DFT results

According to DFT (PBE), intermetallic NiCu (space group Cmmm, no. 65) has a volume of the conventional unit cell (Z = 2) of 45.69 Å³ and a volume per atom of 11.42 Å³.